Crystal & Symmetry & Case & Functional & Result \\
\hline
RbLi₂YCl₆ & R3̄, No. 148 & at 2 GPa & revM06 & calculated band gap 8.5 eV \\
AuPa(PO₄)₂ & C2/m, No. 12 & - & r²SCAN & r2SCAN gap without the coupling 1.65 eV \\
MgCuAl & Imma, No. 74 & - & r²SCAN & electrons per atom (filled shells, Cu 3d) 9.8; band centre from the Fermi level (filled shells, Cu 3d) -3.87 eV; electrons per atom (filled shells, Al 3p) 3.1; band centre from the Fermi level (filled shells, Al 3p) -3.70 eV \\
TiRuNiAl & F-43m & - & r²SCAN & volume 13 Å³/atom \\
Ag₂SnTeSe₂ & Cmc2₁, No. 36 & - & r²SCAN+rVV10 & flatness of the equilibrium shape 1.12; share of the equilibrium shape on its main form of face 29 %; mean surface energy of the equilibrium shape 0.34 J/m² \\
Au₃Ag₁₂Cu & P4/mmm, No. 123 & Hg_Au center (site 1 of 2), 1 in 6 & GGA-PBEsol & density of states within about 0.4 eV of the Fermi level 0.281 states/eV per atom \\
TlTaS₃ & Pnma, No. 62 & - & r²SCAN+rVV10 & bulk modulus 40 GPa \\
CuInZrSe₃ & P2₁/m, No. 11 & - & r²SCAN & electrons per atom (filled shells, Se 4p) 4.6; band centre from the valence band top (filled shells, Se 4p) -3.19 eV \\